Computed values

Zr2Ta in Cm, No. 8 by r2SCAN -> energy above the convex hull 137 meV per atom, E_coh per atom 6.31 eV per atom, electronic DOS g(E_F) 1.28 per eV per atom, unenhanced Sommerfeld coefficient γ 9.03 mJ/(mol K²), ρ_calc 9.37 g/cm3, formation enthalpy with spin-orbit coupling 0.134 eV per atom
Zr2TiIr2 in Immm, No. 71 by r2SCAN -> energy above the convex hull 64 meV per atom, E_coh per atom 6.89 eV per atom, electronic DOS g(E_F) 0.92 per eV per atom, unenhanced Sommerfeld coefficient γ 10.85 mJ/(mol K²), ρ_calc 10.99 g/cm3, formation enthalpy with spin-orbit coupling -0.831 eV per atom
Ca2Ag4InGa3 in P-4m2, No. 115 by r2SCAN -> energy above the convex hull 74 meV per atom, E_coh per atom 2.94 eV per atom, electronic DOS g(E_F) 0.45 per eV per atom, unenhanced Sommerfeld coefficient γ 10.6 mJ/(mol K²), ρ_calc 6.50 g/cm3
BaAuIn6 in P4/mmm, No. 123 by r2SCAN -> energy above the convex hull 8 meV per atom, E_coh per atom 2.91 eV per atom, electronic DOS g(E_F) 0.30 per eV per atom, unenhanced Sommerfeld coefficient γ 5.60 mJ/(mol K²), ρ_calc 7.72 g/cm3, formation enthalpy with spin-orbit coupling -0.437 eV per atom